PBE+D3(BJ) predicts that SeZn has a unit cell volume of 181.1 Å³, a number of atoms in the cell of 8 and a volume per atom of 22.63 Å³.
AM05 predicts that BiHfZr (I4/mmm) has a unit cell volume (12 atoms) of 275.4 Å³.
SevenNet-l3i5 (machine-learned potential) predicts that YPd2Ga (Pnma) has a unit cell volume (16 atoms) of 299.2 Å³ and a volume per atom of 18.70 Å³.
r2SCAN gives CaGa$_{2}$O$_{4}$ (P2$_{1}$/m) a unit cell volume of 158.3 Å³, a number of atoms in the cell of 14 and a volume per atom of 11.31 Å³.
PBEsol predicts that AlGa$_{4}$InP$_{6}$ (P3m1) has a unit cell volume of 252.0 Å³, a number of formula units Z of 1 and a volume per atom of 21.00 Å³.
PBE gives Ge$_{2}$SiZr (P3m1) a unit cell volume (Z = 3) of 301.4 Å³.
r2SCAN predicts that Hf2Zr2O (P-3m1) has a unit cell volume (Z = 1) of 93.50 Å³.
HISS+SOC gives MoV$_{3}$ (P4/mmm) a unit cell volume of 54.13 Å³, a number of formula units Z of 1 and a volume per atom of 13.53 Å³.